Simulation summary

DFT (r2SCAN) run on GaMgRu in I4mm finished: Fermi-level density of states = 0.40 per eV per atom
DFT (r2SCAN) run on MnAl2SeS3 in P1 finished: Néel point = 9.5 K, mean-field ordering temperature = 14 K, Curie-Weiss temperature θ_CW = -25 K, magnon bandwidth W = 2.0 meV, max. magnon speed = 1.5 km/s, minimum spin-wave velocity = 0.41 km/s
r2SCAN+rVV10 run on magnesium thiochromite in P-3m1 finished: effective density of states in the valence band at 300 K = 1.5e+20 cm^-3, energy separation to the next valence band of the same spin = 0.84 eV, absolute energy difference between the majority- and minority-spin VBMs = 0.99 eV
DFT (r2SCAN) run on Mg7Zr in P-6m2 finished: magnetization = 0.065 T, spin polarization at E_F = -28 %
r2SCAN+SOC run on CsCu3O2 in P-3m1 finished: Seebeck coefficient at zero doping and 900 K with 1/τ(E) ∝ DOS(E) = -353 μV/K
r2SCAN+U run on FeNi2O6Pd in R3, at 600 K finished: 3rd-order/2nd-order force ratio in percent for thermal displacements with classical statistics = 22, 100 × τ_4ph⁻¹/τ_total⁻¹ for heat-carrying modes = 4, coherences' conductivity κ_C as a percentage of total lattice thermal conductivity = 7
hybrid DFT (HSE06) run on zinc-blende GeSi, substitutional arsenic impurity at the silicon site next to a substitutional arsenic impurity at the silicon site (AsSi–AsSi), an ordered alloy (remark: As_Si–As_Si can rearrange into a lower defect) finished: pair binding energy for (As_Si-As_Si)^1+ from As_Si^1+ + As_Si^1+ + e⁻ (> 0 is attractive) = -0.09 eV
GW (G0W0 from r2SCAN) run on C6H10N4O8S2Zn in P-1 finished: calculated electronic band gap = 7.88 eV
r2SCAN+U run on Cl6KTl2U in C2/m finished: valence band edge splitting ΔE_v between spin channels = 2.94 eV, energy separation between the spin-up and spin-down conduction band minima = 0.02 eV
DFT (r2SCAN) run on AgPt4Sn3Sr2 in P-4m2 finished: unscreened intraband plasma energy = 4.68 eV, lowest unscreened intraband plasma energy over electric-field directions = 3.75 eV, ħω of the lowest plasmon = 11.87 eV, Q_LSP (−ε′/ε″) at 633 nm = 0.53, solar absorptance α_s (opaque) = 37 %, visible light transmission (VLT) through a 10 nm film = 39 %
DFT (PBEsol) run on InNi2Ta in Fm-3m finished: resistivity ρ at 300 K = 45.2 uOhm cm
DFT (r2SCAN) run on SrLaZnGa in F-43m finished: lanthanum 5d occupation number per atom = 2.5, centre of gravity of the occupied La 5d states with respect to the Fermi energy = -1.88 eV, lanthanum 4f occupation number per atom = 0.2, centre of gravity of the occupied La 4f states with respect to the Fermi energy = -0.89 eV, zinc 3d occupation number per atom = 10, centre of gravity of the occupied Zn 3d states with respect to the Fermi energy = -7.43 eV
r2SCAN+D3(BJ) run on AlIn3Se4 in Cm, P1 order with 0% unlike pairs finished: E_form = -0.69 eV atom⁻¹
DFT (r2SCAN) run on AgC2O6Tl in R-3 finished: carbon 2p occupation number per atom = 1.4, VBM-referenced center of mass of the occupied C 2p partial DOS = -6.95 eV, oxygen 2p occupation number per atom = 4.7, VBM-referenced center of mass of the occupied O 2p partial DOS = -4.31 eV
r2SCAN+U+rVV10 and HSE06 run on F4H8N2OV in Pna21 finished: C44 = 22.0 GPa, C55 = 15.8 GPa, C66 = 24.6 GPa
hybrid DFT (HSE06) run on AgCuIn4 in Cccm, neutral indium vacancy (VIn) (site 2 of 2), 36-atom cell, from the pure elements (remark: doubtful: it includes the strain energy of another functional's geometry) finished: E_form = 0.67 eV
DFT (r2SCAN) run on As2BaPd5 in Immm finished: magnitude of C_Q(As) = 94.6 MHz, highest As NQR frequency = 51.8 MHz
DFT (r2SCAN) run on Sc2WCo5B2 in P4/mbm finished: volume per atom = 11.5 Å³/atom
r2SCAN+U run on double perovskite CoLa2O6Ti finished: C46 = -0.7 GPa
r2SCAN+rVV10 run on AlBi12O20 in I23, (210) facet finished: work function = 5.37 eV
hybrid DFT (HSE06) run on Al5As2Sb3 in Cm finished: calculated electronic band gap = 1.67 eV
DFT (r2SCAN) run on F6Fr2KLa in Fm-3m finished: zz component of the Fr electric-field-gradient tensor in its principal axis system = 0.00 ×10²¹ V/m², zz component of the K electric-field-gradient tensor in its principal axis system = 0.00 ×10²¹ V/m², zz component of the La electric-field-gradient tensor in its principal axis system = 0.00 ×10²¹ V/m², zz component of the F electric-field-gradient tensor in its principal axis system = -1.02 ×10²¹ V/m², EFG asymmetry (F) = 0.00
DFT (r2SCAN) run on ZnInHfN3 in R3m finished: magnetic moment = 0.00 Bohr magnetons per atom
DFT (PBEsol) run on CoCrPt2 in P4/mmm finished: current-weighted MFP at 300 K = 60 nm, spin polarisation of the current towards the majority spin = -30 %